With r2SCAN with the gap of HSE06, with independent particles, we obtain for SrSn2O5 (No. 63) a highest principal refractive index n_max (λ → ∞) of 1.91 and a single-oscillator energy E0 of 10.0 eV.